First-principles data

Compound & Symmetry & System & Method & Remark & Result & measured \\
\hline
Ba$_{2}$TlPCl$_{2}$ & P$\bar{6}$m2 & - & r2SCAN & - & lattice parameter a 4.498 Å; unit-cell parameter c 11.94 Å; crystallographic density D$_{x}$ 4.613 g/cc; average nearest-neighbor distance 3.214 Å; smallest first-neighbour distance of phosphorus 3.161 Å; maximum first-shell bond length around phosphorus 3.161 Å & - \\
BaHN & I4mm & - & r2SCAN & - & lattice parameter a 4.058 Å; unit-cell parameter c 6.348 Å; crystallographic density D$_{x}$ 4.839 g/cc; average nearest-neighbor distance 1.538 Å; mean bond length at the Ba site for 10-fold coordination 2.866 Å & - \\
pyrite-type NiSe2 & Pa-3 & - & HSE06+D3 & D3 may have made this false & lattice parameter a 5.976 Å & a = 5.973 Å (C2) \\
LiFeF$_{4}$ & Cmmm & -0.8% axial strain in the [100] direction & HSE06 & - & lattice parameter a 6.344 Å; unit cell dimension b 6.812 Å; unit-cell parameter c 3.063 Å; crystallographic density D$_{x}$ 3.482 g/cc; average nearest-neighbor distance 1.932 Å; smallest first-neighbour distance of iron 1.871 Å & - \\